Simulation summary

Task: estimate the r²SCAN+rVV10 result for Rb2LiTlTe2 in Ibam.
Answer: mean Bader basin volume (Rb) 31.4 Å³, mean Bader basin volume (Li) 4.4 Å³, mean Bader basin volume (Tl) 31.8 Å³ and mean Bader basin volume (Te) 59.1 Å³

Task: estimate the r2SCAN result for ThBe13 in Fm-3c.
Answer: mean Bader basin volume (Th) 21.6 Å³ and mean Bader basin volume (Be) 9.0 Å³

Task: estimate the r2SCAN result for Ca$_2$RhPdZn in Imm2, orthorhombic.
Answer: mean Bader basin volume (Ca) 14.2 Å³, mean Bader basin volume (Rh) 27.9 Å³, mean Bader basin volume (Pd) 27.1 Å³ and mean Bader basin volume (Zn) 19.5 Å³

Task: estimate the r2SCAN result for Na$_2$BaOsO$_5$ in Immm, orthorhombic.
Answer: mean Bader basin volume (Na) 8.4 Å³, mean Bader basin volume (Ba) 23.5 Å³, mean Bader basin volume (Os) 9.7 Å³ and mean Bader basin volume (O) 14.8 Å³

Task: estimate the r²SCAN+rVV10 result for C$_4$H$_6$N$_3$NaO$_6$ in P2$_1$/c, monoclinic.
Answer: mean Bader basin volume (Na) 8.6 Å³, mean Bader basin volume (C) 6.2 Å³, mean Bader basin volume (O) 18.2 Å³, mean Bader basin volume (N) 13.3 Å³ and mean Bader basin volume (H) 1.9 Å³

Q: What does r2SCAN give for CuPdRhSe$_4$ in Imma, orthorhombic?
A: The mean Bader basin volume (Cu) is 15.7 Å³, the mean Bader basin volume (Pd) is 15.5 Å³, the mean Bader basin volume (Rh) is 15.2 Å³ and the mean Bader basin volume (Se) is 23.4 Å³.

Q: What does r2SCAN give for TiTaMoRu in F-43m, cubic?
A: The mean Bader basin volume (Ti) is 9.6 Å³, the mean Bader basin volume (Ta) is 14.7 Å³, the mean Bader basin volume (Mo) is 18.0 Å³ and the mean Bader basin volume (Ru) is 19.9 Å³.

Q: What does r2SCAN give for wurtzite-stannite Cu$_2$ZnSiSe$_4$?
A: The mean Bader basin volume (Cu) is 15.1 Å³, the mean Bader basin volume (Zn) is 14.6 Å³, the mean Bader basin volume (Si) is 9.3 Å³ and the mean Bader basin volume (Se) is 28.7 Å³.

Task: estimate the r2SCAN result for IrCuB in Fdd2.
Answer: mean Bader basin volume (Ir) 16.8 Å³, mean Bader basin volume (Cu) 11.7 Å³ and mean Bader basin volume (B) 6.6 Å³

Q: What does r²SCAN+rVV10 give for C20H28Na2O26Zn in C2/m?
A: The mean Bader basin volume (Na) is 8.7 Å³, the mean Bader basin volume (Zn) is 8.8 Å³, the mean Bader basin volume (H) is 2.2 Å³, the mean Bader basin volume (C) is 7.6 Å³ and the mean Bader basin volume (O) is 17.5 Å³.

Task: estimate the r2SCAN result for Zr$_2$Ir$_3$Al in P6$_3$/mmc, hexagonal.
Answer: mean Bader basin volume (Zr) 13.5 Å³, mean Bader basin volume (Ir) 22.3 Å³ and mean Bader basin volume (Al) 5.4 Å³

Q: What does r2SCAN give for Y$_2$Fe$_3$Si$_5$ in P4/mnc, tetragonal?
A: The mean Bader basin volume (Y) is 14.1 Å³, the mean Bader basin volume (Fe) is 12.9 Å³ and the mean Bader basin volume (Si) is 15.8 Å³.

Q: What does r²SCAN+rVV10 give for Rb2PdMoS4 in Fddd?
A: The mean Bader basin volume (Rb) is 28.2 Å³, the mean Bader basin volume (Pd) is 20.7 Å³, the mean Bader basin volume (Mo) is 14.3 Å³ and the mean Bader basin volume (S) is 30.8 Å³.

Q: What does r2SCAN give for Hf2Pt2GaSb in I-42d?
A: The mean Bader basin volume (Hf) is 14.4 Å³, the mean Bader basin volume (Pt) is 26.1 Å³, the mean Bader basin volume (Ga) is 17.1 Å³ and the mean Bader basin volume (Sb) is 24.1 Å³.

Q: What does r2SCAN give for Y12Ru6Bi in Im-3?
A: The mean Bader basin volume (Y) is 19.9 Å³, the mean Bader basin volume (Ru) is 31.4 Å³ and the mean Bader basin volume (Bi) is 48.9 Å³.

Task: estimate the r²SCAN+rVV10 result for ZrSn2Cl8 in C2/m.
Answer: mean Bader basin volume (Zr) 11.8 Å³, mean Bader basin volume (Sn) 22.1 Å³ and mean Bader basin volume (Cl) 30.8 Å³

Task: estimate the r2SCAN result for Zr$_2$Ta$_3$Fe in P6$_3$/mmc, hexagonal.
Answer: mean Bader basin volume (Zr) 15.9 Å³, mean Bader basin volume (Ta) 20.8 Å³ and mean Bader basin volume (Fe) 18.2 Å³